Simulation summary

compound & space group & system & theory & remark & result \\
\hline
Pd2Au & I4/mmm & - & EAM (force field) & - & softest optical mode frequency at q = 0 (negative if unstable) 91.59 cm^-1 \\
Ni7Cu & Fm-3m & - & DFT-r2SCAN & - & softest optical mode frequency at q = 0 (negative if unstable) 143.4 cm^-1 \\
In4GeSb2S & I-42m & - & DFT-PBEsol & - & softest optical mode frequency at q = 0 (negative if unstable) 39.33 cm^-1 \\
CdTa2O6 (cadmium metatantalate) & C2/m & - & DFT-PBEsol & - & softest optical mode frequency at q = 0 (negative if unstable) 79.30 cm^-1; mean clamped-ion dielectric constant 4.525; average lattice thermal conductivity at room temperature 3.938 W/m·K; directionally averaged lattice thermal conductivity at room temperature without isotope scattering 3.949 W/m·K; static refractive index n(0) averaged over directions 2.127 \\
Ti3Te2Se & R32 & keeping the Zr3Te2Se lattice & DFT-PBEsol & - & softest optical mode frequency at q = 0 (negative if unstable) 78.23 cm^-1 \\
Nb3Ir & Pm-3n & -0.5% (001) biaxial strain & DFT-PBEsol & - & softest optical mode frequency at q = 0 (negative if unstable) 108.9 cm^-1 \\
AlSiTe3 & P-31m & - & r2SCAN+rVV10 & - & softest optical mode frequency at q = 0 (negative if unstable) 68.92 cm^-1 \\
KMgAgTe2 & I-4m2 & - & PET-OMAD-S+D3(BJ) (machine-learned potential) & - & softest optical mode frequency at q = 0 (negative if unstable) 55.48 cm^-1; average lattice thermal conductivity at room temperature 0.777 W/m·K; lattice contribution to the thermal conductivity normal to the c axis at room temperature 0.868 W/m·K; lattice contribution to the c-axis thermal conductivity at room temperature 0.593 W/m·K; directionally averaged lattice thermal conductivity at room temperature without isotope scattering 0.791 W/m·K \\
rhombohedral Ba2BiSbO6 & - & - & DFT-PBEsol & - & softest optical mode frequency at q = 0 (negative if unstable) 19.51 cm^-1 \\
BeHg4Se5 & I-4 & - & DFT-r2SCAN & - & softest optical mode frequency at q = 0 (negative if unstable) 22.97 cm^-1 \\
CdBi3N & Pm-3m & - & AM05 & - & softest optical mode frequency at q = 0 (negative if unstable) -120.5 cm^-1 \\
Mg2Y2LuIn & P-3m1 & under biaxial strain of +1.5% in the (0001) plane, other dimensions fixed & DFT-r2SCAN & - & softest optical mode frequency at q = 0 (negative if unstable) 73.78 cm^-1 \\
InGa4Sb5 & R3m & at 4.5 GPa & DFT-r2SCAN & - & softest optical mode frequency at q = 0 (negative if unstable) 26.95 cm^-1 \\
SnSi5C6 & P3m1 & - & DFT-PBEsol & - & softest optical mode frequency at q = 0 (negative if unstable) 92.13 cm^-1; mean clamped-ion dielectric constant 7.631; average lattice thermal conductivity at room temperature 143.9 W/m·K; lattice contribution to the thermal conductivity normal to the c axis at room temperature 190.0 W/m·K; directionally averaged lattice thermal conductivity at room temperature without isotope scattering 178.6 W/m·K; static refractive index n(0) averaged over directions 2.763 \\
AgZn2InSe4 & I-42m & -4.5% (001) biaxial strain & AM05 & - & softest optical mode frequency at q = 0 (negative if unstable) 27.67 cm^-1 \\
HfRhPtIn & I-4m2 & - & PET-OMat-S (machine-learned potential) & - & softest optical mode frequency at q = 0 (negative if unstable) 97.75 cm^-1 \\
HgSbP & P3m1 & - & optB88-vdW & - & softest optical mode frequency at q = 0 (negative if unstable) 22.07 cm^-1 \\
SrZrF6 (strontium hexafluorozirconate) & Fm-3m & - & SG4 & - & softest optical mode frequency at q = 0 (negative if unstable) 33.28 cm^-1 \\
Ga3InAs2Sb2 & Pmm2 & - & DFT (LDA) & - & softest optical mode frequency at q = 0 (negative if unstable) 41.41 cm^-1 \\
Na2SiP2 & Ibam & - & DFT-r2SCAN & - & softest optical mode frequency at q = 0 (negative if unstable) 75.68 cm^-1; mean clamped-ion dielectric constant 5.995; static refractive index n(0) averaged over directions 2.448 \\
ZnIn2Se4 (zinc indium selenide) & P-42m & -2% (001) biaxial strain & HISS & - & softest optical mode frequency at q = 0 (negative if unstable) 59.64 cm^-1 \\
Co3NiFe4 & Im-3m & - & DFT-HSE06 & - & softest optical mode frequency at q = 0 (negative if unstable) 171.6 cm^-1 \\
Cs2K2OBr2 & I4/mmm & - & DFT-r2SCAN & - & softest optical mode frequency at q = 0 (negative if unstable) 33.35 cm^-1 \\
MgGa2PbN4 & I-42m & - & DFT-PBEsol & - & softest optical mode frequency at q = 0 (negative if unstable) 133.9 cm^-1; average lattice thermal conductivity at room temperature 47.48 W/m·K; lattice contribution to the thermal conductivity normal to the c axis at room temperature 48.66 W/m·K; lattice contribution to the c-axis thermal conductivity at room temperature 45.13 W/m·K; directionally averaged lattice thermal conductivity at room temperature without isotope scattering 49.85 W/m·K \\
K2HgF5 & P4/mmm & - & PET-MAD-S 1.6 (machine-learned potential) & - & softest optical mode frequency at q = 0 (negative if unstable) -71.91 cm^-1 \\
GdAgGa2Al & I-4m2 & - & DFT-PBEsol & - & softest optical mode frequency at q = 0 (negative if unstable) 68.97 cm^-1 \\
1T-tantalum disulfide & P-3m1 & - & vdW-DF-cx & - & softest optical mode frequency at q = 0 (negative if unstable) 228.6 cm^-1 \\
Sc2S3 (scandium(III) sulfide) & R-3 & 1.5 GPa & DFT-r2SCAN & - & softest optical mode frequency at q = 0 (negative if unstable) 131.5 cm^-1; mean clamped-ion dielectric constant 7.067; static refractive index n(0) averaged over directions 2.658; birefringence (n_e − n_o) -0.121 \\
In2Ga3AsBi4 & R3m & on the lattice of In2Al3AsBi4 & DFT-r2SCAN & - & softest optical mode frequency at q = 0 (negative if unstable) 21.50 cm^-1 \\
Zn4SSe2Te & Pmm2 & - & DFT-PBEsol & - & softest optical mode frequency at q = 0 (negative if unstable) 50.26 cm^-1 \\
Ti5Ru & Cmmm & - & CHGNet 0.3.0 (machine-learned potential) & doubtful: it relaxed to a cell whose proportions differ from the given one's by over 8% & softest optical mode frequency at q = 0 (negative if unstable) -64.80 cm^-1 \\
Zr3NiO & Cmcm & under biaxial strain of +2% in the (001) plane, other dimensions fixed & DFT-r2SCAN & - & softest optical mode frequency at q = 0 (negative if unstable) 84.25 cm^-1 \\